Simulation summary

According to r²SCAN, IrPtSi [#129] has a shear modulus of 87 GPa and a tensile modulus of 235 GPa.
At the r²SCAN level, apatite-type Ba$_5$V$_3$O$_{12}$F shows a constant-volume specific heat capacity at 298 K of 0.394 J/g·K.
At the GGA-PBEsol level, Sc$_5$CN$_4$ [#87] shows a V/N of 11.4 Å^3/atom.
At the r²SCAN level, CsSb$_2$O$_4$(PO$_4$) [#12] shows a Cs 5p electron count per atom (filled states) of 6.0, a normalized first moment of the occupied Cs 5p projected density of states about the VBM of -5.73 eV, a Sb 5s electron count per atom (filled states) of 0.7, a normalized first moment of the occupied Sb 5s projected density of states about the VBM of -8.37 eV, a Sb 5p electron count per atom (filled states) of 1.1 and a normalized first moment of the occupied Sb 5p projected density of states about the VBM of -4.99 eV.
According to HSE, HfSi [#216] has a computed direct gap E$_g$,dir of 0.525 eV.
According to r²SCAN shifted to the HSE06 gap, YBiV$_2$O$_8$ [#119] has an E$_{onset}$ (direct absorption, α = 1/μm) of 4.39 eV, a computed absorption threshold measured from the band-gap energy of 0.33 eV, an E$_{onset}$ (direct absorption, α = 10/μm) of 4.41 eV, an α at 589 nm (direct transitions only) of 0.00 per μm and a photovoltaic efficiency limit of a 0.5 μm film from direct optical transitions of 0.0 %.
According to r²SCAN, Mo$_3$Al$_8$ [#12] (T/K = 600) has a κ$_{lat}$ of 6.8 W/m·K, a lattice thermal conductivity without isotope scattering of 6.9 W/m·K, a κ$_{lat}$ (grain size 100 nm) of 5.4 W/m·K, a lattice thermal diffusivity of 2.6 mm²/s, a constant-volume heat capacity of 2.67 MJ/(m³ K) and a heat-capacity-weighted anharmonic linewidth (% of frequency) of 1.5.
At the r²SCAN+rVV10 level, Fm-3m TaN(100) on Fm-3m SrSe(100) shows a shortest interatomic distance across the interface of 3.03 Å and an interface dipole of 0.677 eV.
At the r²SCAN level, Na$_2$Y$_2$B$_2$TeO$_{10}$ [#14] shows a dimensionless Fröhlich coupling strength for electrons of 2.77, a binding energy of the electron polaron of 181 meV, a m*$_{pol}$ (electron) of 1.3 m_e and an effective LO phonon energy ħω_LO of 63 meV.
According to r²SCAN, La2Zn5In3 [Ibam] has an average QTAIM charge of La of 1.47 e, an average QTAIM charge of Zn of -0.33 e and an average QTAIM charge of In of -0.42 e.
At the r²SCAN level, the (001) YMg$_5$Rh$_6$ surface [#65] (terminated by 3 Mg over 3 Rh and, on the other side, terminated by 3 Rh over YMg$_2$) shows a surface energy averaged over both terminations of 1.82 J m-2 and an average tensile surface stress (τ$_{11}$ + τ$_{22}$)/2 of 0.4 N/m.
At the GGA-PBEsol level, CsOsF$_6$ [#166] (shear strain of +3.6% between the [1$\bar{1}$00] and [11$\bar{2}$0] directions) shows a softest optical mode frequency at q = 0 (negative if unstable) of -28.69 cm-1.
At the r²SCAN level, Ca$_2$PdIn$_3$ [#25] shows a Pd 4d electron count per atom (filled states) of 9.5, a palladium 4d band centre (filled states only, Fermi level at zero) of -2.59 eV, an In 5s electron count per atom (filled states) of 1.3, an indium 5s band centre (filled states only, Fermi level at zero) of -5.62 eV, an In 5p electron count per atom (filled states) of 2.5 and an indium 5p band centre (filled states only, Fermi level at zero) of -2.24 eV.
At the PBEsol+D3 level, the (110) chalcopyrite CuGaSe$_2$ surface (5.9 Å thin film) shows a VBM depth below vacuum of 5.29 eV.
According to r²SCAN + spin-orbit coupling, NaZnAsSe3 [P21/m] has a spin-splitting energy ΔE (VB) of 0.00 meV, a spin-splitting parameter α of the valence band of 0.00 eV Å, a spin splitting Δ$_{CB}$ of 0.00 meV and a linear spin-splitting coefficient of the conduction band of 0.00 eV Å.
Measurements on BaZnOS (orthorhombic) find a band gap of 3.9 eV. At the HSE level, BaZnOS [P63mc] shows a computed minimum direct band gap of 3.62 eV and a computed band gap with SOC of 3.59 eV.